Simulation summary

Formula & Symmetry & System & Theory & Remark & Result & lab value \\
\hline
As1 Cu1 S1 & Pbcn, no. 60 & - & r2SCAN meta-GGA & - & density ρ 4.90 g/cc; E$_{compound}$ − E$_{competing}$ phases 7 meV atom⁻¹; atomization energy per atom 3.47 eV atom⁻¹ & As1 Cu1 S1 (lautite, Pna21): density = 4.9 g/cm³ \\
Ag2AlGaS4 & I-4 & 1 + 1 superlattice & HSE06 hybrid DFT & - & density ρ 4.252 g/cc; cell parameter a 5.752 angstrom; Al–neighbour distance averaged over the 4 closest atoms 2.260 angstrom & - \\
amorphous Hf$_{0.48}$La$_{0.29}$Al$_{0.23}$O$_{1.74}$ & - & - & r2SCAN+rVV10 & a learned potential made the glass & density ρ 7.23 g/cc & - \\
amorphous Si$_{0.77}$P$_{0.23}$O$_{2.115}$ & - & - & r2SCAN+rVV10 & a learned potential made the glass & density ρ 2.36 g/cc & - \\